Computed values

Task: estimate the r2SCAN result for AgScV2O7 (C2).
Answer: 44 component of the elastic stiffness tensor in Voigt notation 52.3 GPa, 55 component of the elastic stiffness tensor in Voigt notation 52.8 GPa, 66 component of the elastic stiffness tensor in Voigt notation 27.4 GPa, 15 component of the elastic stiffness tensor in Voigt notation -8.4 GPa, 25 component of the elastic stiffness tensor in Voigt notation 14.9 GPa and 35 component of the elastic stiffness tensor in Voigt notation 14.0 GPa

Q: What does r2SCAN give for tetragonal Sc4Mg3 (I4/mmm)?
A: The 11 component of the elastic stiffness tensor in Voigt notation is 103 GPa, the 12 component of the elastic stiffness tensor in Voigt notation is 7.1 GPa, the 13 component of the elastic stiffness tensor in Voigt notation is 40.6 GPa, the 33 component of the elastic stiffness tensor in Voigt notation is 65.8 GPa, the 44 component of the elastic stiffness tensor in Voigt notation is 57.1 GPa and the 66 component of the elastic stiffness tensor in Voigt notation is 18.5 GPa.

Task: estimate the r2SCAN result for CaNiBN (P4/nmm).
Answer: 11 component of the elastic stiffness tensor in Voigt notation 224 GPa, 12 component of the elastic stiffness tensor in Voigt notation 99.7 GPa, 13 component of the elastic stiffness tensor in Voigt notation 89.7 GPa, 33 component of the elastic stiffness tensor in Voigt notation 244 GPa, 44 component of the elastic stiffness tensor in Voigt notation 77.8 GPa and 66 component of the elastic stiffness tensor in Voigt notation 123 GPa

Q: What does r2SCAN+U give for orthorhombic Ni6OF11 (Amm2)?
A: The 11 component of the elastic stiffness tensor in Voigt notation is 221 GPa, the 12 component of the elastic stiffness tensor in Voigt notation is 93.3 GPa, the 13 component of the elastic stiffness tensor in Voigt notation is 89.6 GPa, the 22 component of the elastic stiffness tensor in Voigt notation is 234 GPa, the 23 component of the elastic stiffness tensor in Voigt notation is 29.2 GPa and the 33 component of the elastic stiffness tensor in Voigt notation is 238 GPa.

Q: What does r2SCAN+U and HSE06 give for monoclinic BaFe2F8 (C2)?
A: The 11 component of the elastic stiffness tensor in Voigt notation is 104 GPa, the 12 component of the elastic stiffness tensor in Voigt notation is 45.6 GPa, the 13 component of the elastic stiffness tensor in Voigt notation is 40.6 GPa, the 22 component of the elastic stiffness tensor in Voigt notation is 99.7 GPa, the 23 component of the elastic stiffness tensor in Voigt notation is 45.4 GPa and the 33 component of the elastic stiffness tensor in Voigt notation is 115 GPa.

Task: estimate the r2SCAN result for monoclinic Mg3Sn7 (C2/m).
Answer: 44 component of the elastic stiffness tensor in Voigt notation 16.1 GPa, 55 component of the elastic stiffness tensor in Voigt notation 6.9 GPa, 66 component of the elastic stiffness tensor in Voigt notation 1.7 GPa, 15 component of the elastic stiffness tensor in Voigt notation 3.5 GPa, 25 component of the elastic stiffness tensor in Voigt notation 1.2 GPa and 35 component of the elastic stiffness tensor in Voigt notation 2.5 GPa

Q: What does r2SCAN give for orthorhombic CoRhAs (Pnma)?
A: The 11 component of the elastic stiffness tensor in Voigt notation is 237 GPa, the 12 component of the elastic stiffness tensor in Voigt notation is 171 GPa, the 13 component of the elastic stiffness tensor in Voigt notation is 160 GPa, the 22 component of the elastic stiffness tensor in Voigt notation is 291 GPa, the 23 component of the elastic stiffness tensor in Voigt notation is 160 GPa and the 33 component of the elastic stiffness tensor in Voigt notation is 339 GPa.

Q: What does r2SCAN give for monoclinic Ag2Mg2TeO6 (C2/m)?
A: The 46 component of the elastic stiffness tensor in Voigt notation is -0.4 GPa.